Computed values

- Sc2Al in I4/mmm: r2SCAN Fermi-level DOS projected onto Sc 3d orbitals (per eV per Sc atom) 1.17, Fermi-level DOS projected onto Al 3p orbitals (per eV per Al atom) 0.25
- BaLaRh4 in F-43m: r2SCAN Fermi-level DOS projected onto Ba 5d orbitals (per eV per Ba atom) 0.21, Fermi-level DOS projected onto La 5d orbitals (per eV per La atom) 0.24, Fermi-level DOS projected onto La 4f orbitals (per eV per La atom) 0.046, Fermi-level DOS projected onto Rh 4d orbitals (per eV per Rh atom) 0.91
- Zr2Pt9Ge in P4/mmm: r2SCAN Fermi-level DOS projected onto Zr 4d orbitals (per eV per Zr atom) 0.027, Fermi-level DOS projected onto Pt 5d orbitals (per eV per Pt atom) 0.27, Fermi-level DOS projected onto Ge 4s orbitals (per eV per Ge atom) 0.006, Fermi-level DOS projected onto Ge 4p orbitals (per eV per Ge atom) 0.16
- V2WCr2 in Cmcm: r2SCAN Fermi-level DOS projected onto V 3d orbitals (per eV per V atom) 0.79, Fermi-level DOS projected onto W 5d orbitals (per eV per W atom) 0.35, Fermi-level DOS projected onto Cr 3d orbitals (per eV per Cr atom) 0.59
- AgSn2SbSe4 in P2/m: r2SCAN+rVV10 Fermi-level DOS projected onto Ag 4d orbitals (per eV per Ag atom) 0.053, Fermi-level DOS projected onto Sn 5s orbitals (per eV per Sn atom) 0.075, Fermi-level DOS projected onto Sn 5p orbitals (per eV per Sn atom) 0.071, Fermi-level DOS projected onto Sb 5s orbitals (per eV per Sb atom) 0.006, Fermi-level DOS projected onto Sb 5p orbitals (per eV per Sb atom) 0.16, Fermi-level DOS projected onto Se 4p orbitals (per eV per Se atom) 0.11
- Cr2Ni9Rh in P4/mmm: r2SCAN Fermi-level DOS projected onto Cr 3d orbitals (per eV per Cr atom) 1.52, Fermi-level DOS projected onto Ni 3d orbitals (per eV per Ni atom) 0.87, Fermi-level DOS projected onto Rh 4d orbitals (per eV per Rh atom) 1.05
- Y3RhIr2ZnSn2 in Amm2: r2SCAN Fermi-level DOS projected onto Y 4d orbitals (per eV per Y atom) 0.67, Fermi-level DOS projected onto Rh 4d orbitals (per eV per Rh atom) 0.41, Fermi-level DOS projected onto Ir 5d orbitals (per eV per Ir atom) 0.37, Fermi-level DOS projected onto Zn 3d orbitals (per eV per Zn atom) 0.009, Fermi-level DOS projected onto Sn 5s orbitals (per eV per Sn atom) 0.030, Fermi-level DOS projected onto Sn 5p orbitals (per eV per Sn atom) 0.52
- TiMnCu4Zn2 in P4/mmm: r2SCAN Fermi-level DOS projected onto Ti 3d orbitals (per eV per Ti atom) 1.82, Fermi-level DOS projected onto Mn 3d orbitals (per eV per Mn atom) 0.48, Fermi-level DOS projected onto Cu 3d orbitals (per eV per Cu atom) 0.13, Fermi-level DOS projected onto Zn 3d orbitals (per eV per Zn atom) 0.011